Task: estimate the r2SCAN result for Heusler InCu2Tb.
Answer: interband ε2 (0.5 eV) 16, interband ε2 (0.75 eV) 24, interband ε2 (1 eV) 27, interband ε2 (1.25 eV) 22, interband ε2 (1.5 eV) 18 and interband ε2 (2 eV) 16

Task: estimate the r2SCAN result for Zr4BS3 (space group Cmmm).
Answer: elastic constant (C44) 46.7 GPa, elastic constant (C55) 129 GPa and elastic constant (C66) 47.1 GPa

Task: estimate the r2SCAN+rVV10 result for Mg2In3Bi2 (space group C2/m).
Answer: density 7.18 g/cm³

Q: What does r2SCAN with HSE06 band edges give for Na on Sr's site in Li2SrGeS4 (space group I-42m) (in the growth that favours it most)?
A: The formation energy with Fermi level at valence band top (charge +1) is 1.02 eV, the formation energy with Fermi level at valence band top (charge 0) is 1.06 eV and the formation energy with Fermi level at valence band top (charge -1) is 1.47 eV.

Q: What does r2SCAN+rVV10 give for amorphous Bi61Al15Ti13Ge11 oxide (remark: a learned potential made the glass)?
A: The density is 7.158 g/cm³, the Young's modulus is 62.891 GPa, the mean coordination of the cations is 5.126, the mean bond length is 2.149 Å and the formation energy is -1.951 eV/atom.

Task: estimate the r2SCAN+rVV10 result for Tm2NiSn6 (space group Cmmm).
Answer: bulk modulus 75 GPa

Task: estimate the r2SCAN result for In2AgMg4 (space group #65).
Answer: wavelength (dip in reflectance) 740 nm and reflectance (dip in reflectance) 70 %

Q: What does r2SCAN+rVV10 give for the tetragonal Ta2Ni(101)/cubic HoS(100) interface?
A: The work of separation is 2.52 J/m², the shortest distance across is 2.50 Å and the contact potential is 2.05 eV.

Q: What does r2SCAN+rVV10 give for TaNbCS2 (space group P3m1)?
A: The shear modulus is 47.8 GPa, the Young's modulus is 119 GPa, the Poisson ratio is 0.24, the density is 7.24 g/cm³, the hydrostatic bulk modulus is 57.9 GPa and the universal anisotropy index is 6.7.

Task: estimate the r2SCAN result for BaAu4Ge12 (space group Im-3).
Answer: mean Bader charge (Ba) 1.31 e, mean Bader charge (Au) -0.78 e and mean Bader charge (Ge) 0.15 e

Q: What does r2SCAN+rVV10 shifted to the HSE06 gap give for C15H11ClO4 (space group P21)?
A: The refractive index at 589 nm (at 18° from c) is 1.65, the refractive index at 589 nm (at 12° from a) is 1.85 and the refractive index at 589 nm (along b) is 2.08.

Task: estimate the r2SCAN result for Pd4AuB (space group C2/c).
Answer: shear modulus 47 GPa and Young's modulus 130 GPa

Q: What does r2SCAN+U give for CsCdNpI6 (space group C2)?
A: The volume is 52 Å³/atom.

Q: What does r2SCAN give for SrMgZnAl (space group F-43m) (at 1.5 GPa)?
A: The volume is 23 Å³/atom.

Q: What does r2SCAN give for the Pt3RhY4 (001) surface (space group #25) (top layer Y, then Pt and Rh)?
A: The work function is 3.0 eV.

Task: estimate the r2SCAN result for Au6Cu2Pd3 (space group #2).
Answer: plasma frequency 6.03 eV, rms Fermi velocity 8.78 ×10⁵ m/s, resistivity times mean free path 12.4 ×10⁻¹⁶ Ω m², lowest plasma frequency 5.43 eV, highest plasma frequency 6.43 eV and resistivity times mean free path along best axis 11.0 ×10⁻¹⁶ Ω m²

Task: estimate the r2SCAN with spin–orbit coupling result for CuNiBa2As2 (space group #187).
Answer: magnetic anisotropy constant 0.051 MJ/m³ and magnetic anisotropy energy 0.046 meV per magnetic atom

Q: What does r2SCAN+rVV10 give for Mn2AsTe2 (space group R-3m)?
A: The absorption of a small sphere in water (400 to 700 nm) is 24 μm²/μm³ and the absorption of a small sphere in water (700 to 1350 nm) is 6.6 μm²/μm³.

Q: What does r2SCAN give for La2NiN (space group Cmcm)?
A: The resistivity times mean free path along worst axis is 77.4 ×10⁻¹⁶ Ω m².

Q: What does r2SCAN+rVV10 shifted to the HSE06 gap give for Re2RaO8 (space group #164)?
A: The refractive index at 589 nm (across c) is 1.92 and the refractive index at 589 nm (along c) is 1.91.

Task: estimate the r2SCAN+D4 result for Y2NBrF (space group #164).
Answer: energy of formation -2.6 eV/atom

Q: What does r2SCAN give for Y6SbP3S2 (space group #12)?
A: The interband ε2 (3 eV) is 7.7 and the interband ε2 (5 eV) is 7.9.

Task: estimate the r2SCAN+rVV10 result for Pnma PtSi(101) on F-43m SiGe(110) (remark: this method failed a lab check: work of separation).
Answer: work of separation 2.42 J/m²

Task: estimate the r2SCAN result for Na2Sr3ZrO6 (space group C2/m).
Answer: calculated band gap 4.1 eV

Task: estimate the PBEsol result for Pb2SnRh6Ti3 (space group #71).
Answer: volume 16 Å³/atom

Task: estimate the SOGGA result for Li4FeAs2 (space group Immm).
Answer: density of states within about 0.2 eV of the Fermi level 0.536 states/eV per atom, spin polarisation near the Fermi level -43.04 % and largest spin moment on one atom 2.774 μB

Task: estimate the r2SCAN+rVV10 with HSE06 band edges result for a rhombohedral RbLuO2(0001)/hexagonal ZnO(0001)B junction, coincidence cell 2.
Answer: valence offset (film less substrate) 2.00 eV and conduction offset (film less substrate) 4.65 eV

Q: What does r2SCAN give for Hf4In2CN (space group P-3m1)?
A: The interband ε2 (3 eV) is 13 and the interband ε2 (5 eV) is 8.5.

Q: What does r2SCAN+rVV10 give for CsRbSnTeS2 (space group C2/m)?
A: The bulk over shear modulus is 2.25, the longitudinal sound speed is 2.47 km/s, the transverse sound speed is 1.31 km/s, the mean sound speed is 1.46 km/s, the Debye temperature is 130 K and the minimum lattice thermal conductivity is 0.25 W/(m K).

Task: estimate the r2SCAN result for AlRbSe2 (space group #166).
Answer: density 4.462 g/cm³, mean distance to the nearest neighbour 2.804 Å, lattice constant a 3.844 Å, lattice constant c 23.60 Å and mean distance from the Rb site to its 6 nearest neighbours 3.386 Å

Q: What does r2SCAN give for IrPu3Rb2O12 (space group #5)?
A: The nearest neighbours (Ir–O) is 1.92 Å, the nearest neighbours (Pu–O) is 1.96 Å and the nearest neighbours (Rb–O) is 3.04 Å.

Task: estimate the r2SCAN result for Pd21La2P6 (space group #225).
Answer: phonon-limited resistivity at 300 K along the best direction in r2SCAN, with any correction for spin-orbit coupling 60.47 μΩ cm